compound; space group; system; theory; result
I2O5 (iodic anhydride); P21/c; biaxially strained by +1.5% in the (010) plane; DFT (r2SCAN); electron effective mass m* 0.86 m_0
Mo3 Ta1; P4/mmm; lattice parameters set to WMo3 values; revPBE; mean magnitude of the group velocity on the Fermi surface 6.935 10⁵ m/s